Crystal, Symmetry, Functional, Result
Sn4SSe2Te, Pmm2, PBEsol, unit cell volume 214.7 Å³; number of formula units Z 1
SnP, I4mm, r2SCAN, cell volume V 89.60 Å³; number of formula units Z 2